Computed values

1. Sr4BiNTe [#107]: HSE06 + spin-orbit coupling ni at 600 K 2.3e+15 per cm³, ni at 900 K 9.9e+16 per cm³
2. cobalt metastannate (CoSnO3) [#148]: r2SCAN+U shifted to the HSE06 gap direct absorption edge (α = 1 μm⁻¹) 3.69 eV, theoretical absorption edge offset above Eg 0.93 eV, direct absorption edge (α = 10 μm⁻¹) 4.41 eV, α_dir(589 nm) 0.00 per μm, η_max of an ideal 0.5 μm thick solar cell (direct transitions only) 1.4 %
3. Sn3Si7 [I-4m2]: SevenNet-0 (machine-learned potential) volume per atom 24.0 Å³ per atom
4. MgCd2Se2Te [#156], (11-20) surface plane, slab thickness = 8.7 Å: r²SCAN E_surf 0.33 J m-2
5. half-Heusler VRuSb [F-43m], V vacancy, in the growth that favours it most: r2SCAN with HSE06 band edges formation energy for EF in the middle of the band gap 1.98 eV
6. TaNbMn4 [F-43m]: r²SCAN B0 110 GPa
7. strontium disulfide (SrS2) [#140], under 1.5 GPa pressure: PET-MAD-S 1.6 (machine-learned potential) volume per atom 23.4 Å³ per atom
8. Gd2VZnAs2O2 [#115]: r²SCAN volume per atom 17.6 Å³ per atom
9. Cu2PuBr8 [#12]: r2SCAN+rVV10 effective mass of holes within the layers 4.1 m_e, mdh* 3.8 m_e, effective density of states for holes at T = 300 K 1.9e+20 per cm³, separation of the two highest valence bands in the VBM spin channel 0.07 eV, absolute VBM↑–VBM↓ separation 0.10 eV
10. Ti4CdC3 [#194]: PET-OMAD-S (machine-learned potential) B0 146 GPa
11. ZrTa2C3 [I4/mmm], neutral Zr vacancy, 30-atom cell, from the pure elements: GGA-PBEsol formation enthalpy 6.33 eV
12. Ti5NbAl6 [Immm], (001) surface, 11.9 Å film: r²SCAN DOS near EF (about ±0.2 eV) 0.737 states/eV per atom
13. SrAlSi [P63/mmc]: r²SCAN principal component of the electric field gradient at the aluminum site 0.63 ×10²¹ V/m², (Vxx − Vyy)/Vzz at the Al site 0.00, size of the Al NMR quadrupolar coupling CQ 2.25 MHz, frequency of the uppermost Al NQR line 0.675 MHz, principal component of the electric field gradient at the silicon site 0.35 ×10²¹ V/m², (Vxx − Vyy)/Vzz at the Si site 0.00
14. CaPt3Al5 [#62]: r²SCAN free-carrier plasma frequency 4.06 eV, Fermi velocity vF (rms) 5.79 ×10⁵ m/s, electrical resistivity times electron MFP 18.2 ×10⁻¹⁶ Ω m², lowest free-carrier plasma energy 2.98 eV, largest intraband plasma frequency 5.44 eV, ρλ product along the best axis 10.6 ×10⁻¹⁶ Ω m²
15. BaScS2F [#123], for T = 600 K: r²SCAN phonon frequency below which 50% of the heat is carried for a grain size of 100 nm 170 cm-1, phonon frequency below which 90% of the heat is carried for a grain size of 100 nm 294 cm-1
16. Ca4ScHf3As8 [#166]: r²SCAN size of the Hf NMR quadrupolar coupling CQ 320 MHz, frequency of the uppermost Hf NQR line 62.3 MHz
17. stannite CuZn2InSe4, for T = 300 K: r²SCAN Λ_median of heat-carrying phonons 120 nm, median heat-carrier speed 2.2 km/s, median τph (heat carriers) 54 ps
18. Pb3Sn3SSe5 [#156]: TPSS (remark: doubtful: it includes the strain energy of another functional's geometry) formation energy -0.54 eV/atom
19. niobium-tin on an O-terminated diamond(111) substrate: r2SCAN with HSE06 band edges (remark: this method failed its lab check) Ec − EF at the interface 4.00 eV, EF − Ev at the interface 1.30 eV
20. GdCl3 [Cmcm]: r2SCAN+rVV10 magnetization 0.85 T; vs experiment: GdCl3 (Y(OH)3 type, P63/m): saturation magnetisation 0.844 T
21. SrPdAuIn2 [#129]: r²SCAN density of states at the Fermi level 0.45 per eV per atom
22. WMoRh2Co4 [Amm2]: PBEsol+DMFT maximum PM-phase persistent d-shell moment 0.348 μB, max. d-shell μ_inst 1.788 μB
23. MnPtZnGa [#119]: r²SCAN theoretical band gap 0.00 eV
24. V12WGe3 [#47]: r²SCAN formation energy -0.29 eV/atom